Computed values

With GGA-PBEsol, we obtain for Ba2 Sr1 Zn1 [P4/mmm] a unit-cell volume (Z = 1) of 172.9 Å³.